First-principles data

Crystal  Symmetry  Functional  Result
indium antimonide (In3Sb2)  P-3m1, #164  DFT (PBEsol)  unit-cell volume 147.9 Å³; number of formula units Z 1
intermetallic ScAu3Zn2  P-3m1, #164  r2SCAN meta-GGA  conventional cell volume 202.8 Å³; number of formula units Z 2
intermetallic CaMg5Au2  Immm, #71  r2SCAN meta-GGA  volume of the unit cell 362.4 Å³; number of atoms in the cell 16
zinc-blende tantalum carbide  -  DFT (PBEsol)  unit cell volume 109.9 Å³; number of formula units Z 4
SiO2  P6222  r2SCAN meta-GGA  unit-cell volume (9 atoms) 122.8 Å³; volume per atom 13.65 Å³
hexagonal-diamond germanium  -  DFT (PBE)  cell volume 95.52 Å³; number of atoms in the cell 4
nickel silicide (Ni3Si2)  Cmcm, #63  DFT (PBEsol)  unit-cell volume (80 atoms) 886.4 Å³; volume per atom 11.08 Å³
As2 S6 Te1  C2/m, #12  r²SCAN+D4  volume of the unit cell (Z = 2) 385.6 Å³
As4TeS5  Cm  rev-vdW-DF2  cell volume V 450.7 Å³; number of atoms in the cell 20
lanthanum hafnium oxide (La4Hf3O12)  R-3, #148  r2SCAN meta-GGA  volume of the unit cell (hexagonal axes) 779.2 Å³; number of atoms in the cell 57
As3 Ga4 Sb1  P-43m, #215  HSE06 hybrid DFT  volume of the unit cell 194.4 Å³; number of formula units Z 1
indium gallium aluminum selenide (InGaAl2Se6)  P1, #1  MACE-MPA-0 (machine-learned potential)  volume of the conventional unit cell 272.3 Å³; number of formula units Z 1